Calculated properties

orthorhombic BaCa6Cu in #63; PBE; net moment per formula unit: 0.00 μB
Mo2P2O7 in C2/c; r2SCAN+U; net moment per formula unit: 0.00 μB
Ti7Rh in Immm; r2SCAN; net moment per formula unit: 0.00 μB
rhombohedral NpNi2 in #166; PBEsol+SOC; net moment per formula unit: 0.00 μB
monoclinic TiWRu2P2 in #11; r2SCAN (remark: the magnetic order is undecided); net moment per formula unit: 0.35 μB
rhombohedral Al8BC5 in #166; r2SCAN+rVV10; net moment per formula unit: 0.00 μB
rhombohedral MgHfH4 in #166; PBEsol; net moment per formula unit: 0.00 μB
monoclinic K2Zn3O4 in #15; r2SCAN; net moment per formula unit: 0.00 μB
NiO in P63mc; r2SCAN; net moment per formula unit: 0.00 μB
Fe2O3(OH) in P1; r2SCAN+U; net moment per formula unit: 0.29 μB
rhombohedral ErOF; mTASK (remark: other calculations of this phase find no net moment); net moment per formula unit: 3.0 μB
cubic Pt2CuAl in #225; r2SCAN; net moment per formula unit: 0.00 μB
tetragonal Cs2SrMnI5Br in #107; r2SCAN (remark: another spin order may be lower); net moment per formula unit: 5.0 μB
V4CrCo3 in P4/mmm; PBEsol (remark: another spin order may be lower); net moment per formula unit: 4.57 μB
tetragonal SrFeCO2 in #123; revTPSS (remark: another spin order may be lower); net moment per formula unit: 1.69 μB
tetragonal YNbRu2 in #123; r2SCAN; net moment per formula unit: 0.00 μB